DFT results

With r²SCAN, we obtain for V2W (C2/m) a volume of the conventional unit cell of 85.05 Å³ and a number of formula units Z of 2. Calculations on SrSn2Te3 (C2/m) with N12 yield a volume of the conventional unit cell of 402.3 Å³ and a number of formula units Z of 2. With WC, we obtain for KLa2NbO6 (R3) a volume of the conventional unit cell (hexagonal axes, 30 atoms) of 478.0 Å³. With vdW-DF, we obtain for BiCoGa2La (P4/mmm) a volume of the conventional unit cell of 125.1 Å³, a number of atoms in the cell of 5 and a volume per atom of 25.03 Å³. With DFT-LDA, we obtain for AlCu2InSSe3 (P1) a volume of the conventional unit cell (8 atoms) of 170.6 Å³. With GGA-PBE, we obtain for Hf2Ti3Y2Zr (Fmm2) a volume of the conventional unit cell (32 atoms) of 733.1 Å³ and a volume per atom of 22.91 Å³. With r²SCAN, we obtain for Fe10InSn (C2/m) a volume of the conventional unit cell (Z = 2) of 317.2 Å³. With r²SCAN, we obtain for Mg4Hf2Zr2Cu3AgIn4 (Cmm2) a volume of the conventional unit cell of 613.6 Å³, a number of atoms in the cell of 32 and a volume per atom of 19.18 Å³. Calculations on Hf2FeRh (P4/mmm) with r²SCAN yield a volume of the conventional unit cell (4 atoms) of 65.76 Å³. Calculations on AsBiORa4 (P4/nmm) with r²SCAN yield a volume of the conventional unit cell (Z = 2) of 560.7 Å³. With PBE0, we obtain for ErPdBi (F-43m) a volume of the conventional unit cell of 291.0 Å³ and a number of formula units Z of 4. With PET-MAD-S 1.6 (machine-learned potential), we obtain for Fr3HBr2 (P-3m1) a volume of the conventional unit cell of 259.5 Å³, a number of atoms in the cell of 6 and a volume per atom of 43.25 Å³. Calculations on NiRh2Zn4 (I4/mmm) with r²SCAN yield a volume of the conventional unit cell of 198.0 Å³ and a number of atoms in the cell of 14. Calculations on BrFK (I4/mmm) with SevenNet-0 (machine-learned potential) yield a volume of the conventional unit cell (12 atoms) of 308.1 Å³. Calculations on CuNi2O5Pt (Cm) with r2SCAN+U yield a volume of the conventional unit cell (Z = 16) of 1524 Å³ and a volume per atom of 10.58 Å³. Calculations on In3NP2 (I-4m2) with GGA-PBEsol yield a volume of the conventional unit cell of 260.0 Å³, a number of formula units Z of 2 and a volume per atom of 21.67 Å³.